First-principles data

compound & space group & theory & result \\
\hline
CaPdAu2 & R-3m & DFT-r2SCAN & Bader partial charge averaged over Ca sites 1.45 e; Bader partial charge averaged over Pd sites -0.35 e; Bader partial charge averaged over Au sites -0.55 e \\
FrPbBiCl$_{6}$ & P312, #149 & r2SCAN+rVV10 & Bader partial charge averaged over Fr sites 0.91 e; Bader partial charge averaged over Pb sites 1.34 e; Bader partial charge averaged over Bi sites 1.77 e; Bader partial charge averaged over Cl sites -0.67 e \\
CsPu$_{2}$F$_{8}$ & C2/m, #12 & r2SCAN+U & Bader partial charge averaged over Cs sites 0.94 e; Bader partial charge averaged over Pu sites 2.62 e; Bader partial charge averaged over F sites -0.77 e \\
RbAgB$_{2}$Cl$_{8}$ & R$\bar{3}$, #148 & r2SCAN+rVV10 & Bader partial charge averaged over Rb sites 0.88 e; Bader partial charge averaged over Ag sites 0.66 e; Bader partial charge averaged over B sites 2.04 e; Bader partial charge averaged over Cl sites -0.70 e \\
La2AgIn3 & Pmm2 & DFT-r2SCAN & Bader partial charge averaged over La sites 1.36 e; Bader partial charge averaged over Ag sites -0.76 e; Bader partial charge averaged over In sites -0.66 e \\
CsYCdCl$_{6}$ & P312, #149 & r2SCAN+rVV10 & Bader partial charge averaged over Cs sites 0.90 e; Bader partial charge averaged over Y sites 2.19 e; Bader partial charge averaged over Cd sites 1.24 e; Bader partial charge averaged over Cl sites -0.72 e \\
RbK₂RhH₆ & Fm3̄m, cubic & DFT-r2SCAN & Bader partial charge averaged over Rb sites 0.77 e; Bader partial charge averaged over K sites 0.82 e; Bader partial charge averaged over Rh sites 0.15 e; Bader partial charge averaged over H sites -0.43 e \\
V$_{11}$CrB$_{8}$ & P2/m, #10 & DFT-r2SCAN & Bader partial charge averaged over V sites 0.93 e; Bader partial charge averaged over Cr sites 0.26 e; Bader partial charge averaged over B sites -1.30 e \\
C$_{12}$H$_{8}$F$_{12}$I$_{2}$N$_{2}$ & P$\bar{1}$, #2 & r2SCAN+rVV10 & Bader partial charge averaged over C sites 0.81 e; Bader partial charge averaged over H sites 0.06 e; Bader partial charge averaged over N sites -1.35 e; Bader partial charge averaged over I sites 0.21 e; Bader partial charge averaged over F sites -0.66 e \\
ReNCl$_{4}$ & I4, #79 & r2SCAN+rVV10 & Bader partial charge averaged over Re sites 2.28 e; Bader partial charge averaged over N sites -0.77 e; Bader partial charge averaged over Cl sites -0.38 e \\
NaEuCu$_{2}$F$_{8}$ & I422, #97 & r2SCAN+U & Bader partial charge averaged over Na sites 0.91 e; Bader partial charge averaged over Eu sites 2.33 e; Bader partial charge averaged over Cu sites 1.43 e; Bader partial charge averaged over F sites -0.76 e \\
La2MgRh4As3 & P-4m2 & DFT-r2SCAN & Bader partial charge averaged over La sites 1.56 e; Bader partial charge averaged over Mg sites 1.55 e; Bader partial charge averaged over Rh sites -0.78 e; Bader partial charge averaged over As sites -0.52 e \\